Simulation summary

With HSE06 hybrid DFT, we obtain for C10H8Cl3N3OS [P-1] a computed least direct gap of 2.24 eV and a computed band gap with spin-orbit coupling of 2.24 eV.

Calculations on NaU3O8 [P-62m] with HSE06 hybrid DFT yield a computed least direct gap of 3.24 eV.

Calculations on BaCaGe [Pnma] with GW (G₀W₀@r2SCAN) yield a computed least direct gap of 0.76 eV, a quasiparticle weight at valence top of 0.72, a quasiparticle weight at conduction bottom of 0.73, a computed band gap with spin-orbit coupling of 0.75 eV and a computed least direct gap with spin-orbit coupling of 0.75 eV.

Calculations on Br6CrKNa2 [R3] with HSE06 hybrid DFT yield a computed least direct gap of 3.29 eV.

Calculations on Fr4BeBi2 [R-3m] with HSE06 hybrid DFT yield a computed least direct gap of 1.01 eV, a computed band gap with spin-orbit coupling of 0.50 eV and a computed least direct gap with spin-orbit coupling of 0.50 eV.

With HSE06 hybrid DFT, we obtain for Ba2MoO8W [I-4] a computed least direct gap of 5.76 eV, a computed band gap with spin-orbit coupling of 5.67 eV and a computed least direct gap with spin-orbit coupling of 5.73 eV.

With HSE06 hybrid DFT, we obtain for S6SbTl3Y2 [C2/m] a computed least direct gap of 1.77 eV, a computed band gap with spin-orbit coupling of 1.31 eV and a computed least direct gap with spin-orbit coupling of 1.64 eV.

With HSE06 hybrid DFT, we obtain for C12H9NO3S2 [P-1] a computed least direct gap of 2.80 eV and a computed band gap with spin-orbit coupling of 2.77 eV.